1. Mg2Pt2Al (Immm): r²SCAN interband ε2 (0.5 eV) 43, interband ε2 (0.75 eV) 23, interband ε2 (1 eV) 17, interband ε2 (1.25 eV) 7.7, interband ε2 (1.5 eV) 5.0, interband ε2 (2 eV) 4.2
2. SrAgP (P6_3/mmc), H_i, defect formation energy minimized over growth conditions: r²SCAN with HSE06 band edges (remark: further charges may be stable) formation energy with Fermi level at valence band top (charge +1) 1.33 eV, formation energy with Fermi level at valence band top (charge -1) 1.43 eV
3. ordered VBr2.5Cl0.5 (P1): r²SCAN+U+rVV10 mean electron effective mass 12.00 m_e
4. PtAg3 (Pm-3m), Bi substituting for Ag, 1 in 24: PBEsol density of states within about 0.4 eV of the Fermi level 0.275 states/eV per atom